Calculated properties

DFT (r2SCAN) gives Zr3Cu2Si4 (C2/m) a states at the Fermi level of 0.21 per eV per atom.

DFT (r2SCAN) gives La5Pd2Al (I4/mcm) a resistivity times mean free path along worst axis of 48.2 ×10⁻¹⁶ Ω m².